Q: What does DFT-r2SCAN give for GaAl3 in R-3m?
A: The unit cell volume (hexagonal axes) is 194.3 Å³ and the number of formula units Z is 3.

Task: estimate the DFT-PBEsol result for L10 PtMn (remark: not the ground state).
Answer: conventional cell volume 28.90 Å³ and number of atoms in the cell 2

Task: estimate the DFT-r2SCAN result for Ba2In3GaO8 in R-3m.
Answer: unit cell volume (hexagonal axes) 645.4 Å³, number of formula units Z 3 and volume per atom 15.37 Å³

Q: What does DFT-r2SCAN give for Sr3WO6 in P2_1/c?
A: The unit cell volume is 295.0 Å³ and the number of atoms in the cell is 20.

Q: What does DFT-r2SCAN give for Cu2CdGeTe4 in Fmm2?
A: The cell volume V (Z = 4) is 917.4 Å³.

Task: estimate the DFT-r2SCAN result for Fe2Ge3 in R-3c.
Answer: conventional cell volume (hexagonal axes) 466.5 Å³, number of formula units Z 6 and volume per atom 15.55 Å³

Q: What does DFT-r2SCAN give for Zr2W3Mn in P6_3/mmc?
A: The volume of the conventional unit cell is 213.6 Å³ and the number of atoms in the cell is 12.

Task: estimate the DFT-r2SCAN result for Sc5Ag3 in P4/mmm.
Answer: volume of the unit cell 169.6 Å³ and number of atoms in the cell 8

Task: estimate the DFT-HSE06 result for β-HfB2O5.
Answer: unit cell volume 271.0 Å³ and number of formula units Z 4

Q: What does DFT-PBEsol give for CdZnS2 in R3m?
A: The unit-cell volume (hexagonal axes) is 263.1 Å³ and the number of atoms in the cell is 12.

Task: estimate the r2SCAN+rVV10 result for Cs2Tl2MgBr6 in C2/m.
Answer: unit cell volume (22 atoms) 826.1 Å³

Q: What does DFT-HSE06 give for CdZn3Se2Te2 in Cm?
A: The volume of the conventional unit cell is 440.0 Å³ and the number of formula units Z is 2.

Q: What does DFT-r2SCAN give for Hf9N8Te8 in R-3m?
A: The volume of the conventional unit cell (hexagonal axes) is 1486 Å³, the number of formula units Z is 3 and the volume per atom is 19.81 Å³.

Task: estimate the DFT-r2SCAN result for MoAlSb in I4mm.
Answer: unit cell volume (6 atoms) 102.2 Å³

Task: estimate the DFT-r2SCAN result for NaSrAs in P-62m.
Answer: unit-cell volume (Z = 3) 243.5 Å³

Q: What does DFT-PBEsol give for GaV12O6 in R-3?
A: The volume of the conventional unit cell (hexagonal axes, Z = 3) is 590.5 Å³.